Calculated properties

With r2SCAN+U, we obtain for ZnMn2OF4 (Imm2) a unit cell volume (16 atoms) of 197.4 Å³.
Calculations on W2TeO9 (P4/mmm) with PBEsol yield a volume of the conventional unit cell (12 atoms) of 164.5 Å³.
With MACE-MPA-0 (machine-learned potential), we obtain for Sr2Fe2OS2H2 (I4/mmm) a volume of the unit cell of 303.6 Å³, a number of formula units Z of 2 and a volume per atom of 16.87 Å³.
With SOGGA, we obtain for PbSnZnSe3 (P2_1/m) a cell volume V of 316.7 Å³ and a number of formula units Z of 2.
With RPBE, we obtain for SiC (P63/mmc) a unit cell volume (4 atoms) of 34.67 Å³.
Calculations on Sr5ZrTi4O15 (Cmmm) with r2SCAN yield a conventional cell volume of 620.0 Å³, a number of formula units Z of 2 and a volume per atom of 12.40 Å³.
Calculations on RhPb2 (Fm-3m) with r2SCAN-L yield a unit cell volume (12 atoms) of 296.5 Å³.
With PBEsol, we obtain for ZrTe3 (P4/mmm) a unit cell volume of 111.1 Å³ and a number of atoms in the cell of 4.
With LDA+U, we obtain for SnTaAsO6 (P312) a unit cell volume (9 atoms) of 104.4 Å³ and a volume per atom of 11.60 Å³.
With r2SCAN, we obtain for MnCoSi3 (Pbcn) a volume of the unit cell (40 atoms) of 474.8 Å³.
With WC, we obtain for MgAg6Al (P4/mmm) a unit cell volume of 133.5 Å³ and a number of atoms in the cell of 8.
With r2SCAN, we obtain for TmTi2Ga4 (I4/mmm) a cell volume V of 243.2 Å³ and a number of atoms in the cell of 14.
With r2SCAN+rVV10, we obtain for WSn2S6 (C2/m) a unit cell volume (Z = 2) of 402.0 Å³ and a volume per atom of 22.33 Å³.
With r2SCAN, we obtain for Mg3Zr4N7 (C2/m) a cell volume V of 321.4 Å³ and a number of formula units Z of 2.
Calculations on Cs2Li4Br5Cl (I-42m) with LDA yield a volume of the unit cell of 638.1 Å³ and a number of formula units Z of 2.
Calculations on rock-salt hafnium nitride (Fm-3m) with r2SCAN yield a cell volume V of 91.81 Å³ and a number of atoms in the cell of 8.
Calculations on mullite-type Al5O6(BO3) with HSE06 yield a cell volume V of 654.6 Å³ and a number of atoms in the cell of 60.
With r2SCAN, we obtain for UGeH (Cmcm) a volume of the unit cell (12 atoms) of 193.3 Å³.
Calculations on CuBi2O6 (P4_2/mnm) with SevenNet-l3i5 (machine-learned potential) yield a unit-cell volume (18 atoms) of 242.6 Å³.
With PBE, we obtain for SnSi3O8 (Immm) a cell volume V of 441.3 Å³, a number of formula units Z of 4 and a volume per atom of 9.194 Å³.
With r2SCAN+D4, we obtain for CsErZnTe3 (Cmcm) a unit cell volume of 856.3 Å³ and a number of formula units Z of 4.
With PET-OMat-S (machine-learned potential), we obtain for LiTaRuSi (F-43m) a unit cell volume of 220.4 Å³ and a number of atoms in the cell of 16.
Calculations on Sm2Pt9Al14 (I4/mmm) with PBEsol yield a conventional cell volume of 878.0 Å³ and a number of atoms in the cell of 50.
With GFN1-xTB (tight binding), we obtain for NiSi2 (Fm-3m) a cell volume (Z = 4) of 179.5 Å³.